DFT results

- Cu1 N1 Ni2 Rh1 [P4/mmm, no. 123]: r2SCAN meta-GGA magnetic moment per formula unit 0.36 μB
- Ca1 O9 Ti4 [P4/n, no. 85]: r2SCAN meta-GGA magnetic moment 0.00 μB per formula unit
- Bi2 Cu1 O6 [C2, no. 5]: r2SCAN meta-GGA (remark: another spin order may be lower) total magnetic moment 1.13 μB/formula unit
- Ge2 Na1 Nb2 O1 Zr2 [P4/nmm, no. 129]: r2SCAN meta-GGA total magnetic moment 0.00 μB/formula unit
- C1 Mn1 N2 [P-6m2, no. 187]: AM05 magnetic moment per formula unit 0.00 μB
- Ce1 Co1 Fe2 O6 [Pnn2, no. 34]: r²SCAN+U net moment per formula unit 3.0 μB
- Cs1 Nb1 O3 [P2_1/c, no. 14]: r2SCAN meta-GGA total spin moment per formula unit 0.00 μB
- Bi1 Co1 O6 Sr2 [I4/m, no. 87]: DFT (PBEsol) (remark: other calculations of this phase find no net moment) total spin moment 1.40 μB per formula unit
- Co4 Ni4 Pt1 [I4/mmm, no. 139]: r2SCAN meta-GGA total magnetic moment 10.68 μB per formula unit
- Au2 Cu3 Ti1 [Cmcm, no. 63]: r2SCAN meta-GGA net moment per formula unit 0.00 μB
- Pd6 V1 Y1 [P4/mmm, no. 123]: r2SCAN meta-GGA net magnetic moment 0.00 μB per formula unit
- As4 Ga6 O15 [P-1, no. 2]: r2SCAN meta-GGA total magnetic moment 0.00 μB/formula unit
- MnPt5 [Cmmm]: HISS net moment per formula unit 6.50 μB
- La2 Ni1 O6 Sn1 [P2_1/c, no. 14]: r2SCAN meta-GGA total spin moment per formula unit 0.00 μB
- Mn4 Nb1 Pb1 [F-43m, no. 216]: rSCAN (remark: another spin order may be lower) magnetic moment 13.03 μB per formula unit
- Ag1 As1 K2 [Cmcm, no. 63]: DFT (PBE) magnetic moment 0.00 μB/formula unit
- MnV2Se3 [P63/mmc]: r2SCAN meta-GGA total magnetic moment 0.00 μB per formula unit
- B1 Ca2 F1 N2 [Pnma, no. 62]: r2SCAN meta-GGA total magnetic moment 0.00 μB per formula unit
- Fe8 Ge3 O16 [P1, no. 1]: r²SCAN+U total spin moment per formula unit 26.00 μB
- Sb2 Ti3 Zr1 [P-3m1, no. 164]: r2SCAN meta-GGA net moment 0.00 μB/formula unit
- Li1 Mn1 O4 P1 [Cmcm, no. 63]: r²SCAN+U net moment per formula unit 0.00 μB
- Ca1 Os2 Si2 [I4/mmm, no. 139]: DFT (PBE) total spin moment 0.00 μB per formula unit
- C4 Co1 Li3 [Immm, no. 71]: optB86b-vdW total magnetic moment 0.21 μB per formula unit
- Co1 Mn3 Sn4 [P4/mmm, no. 123]: AM05 (remark: another spin order may be lower) total magnetic moment 9.75 μB per formula unit